ZnSc2SeTe3 (space group P1); DFT-r2SCAN; lowest zone-centre optic mode frequency (negative when imaginary): 45.42 1/cm; average ε_∞: 6.687; n_avg (long-wavelength limit, mean over directions): 2.586
Ga3La2Ba (space group P4/mmm), at the lattice parameters of CaLa2Ga3; MACE-MPA-0 (machine-learned potential); lowest zone-centre optic mode frequency (negative when imaginary): 64.61 1/cm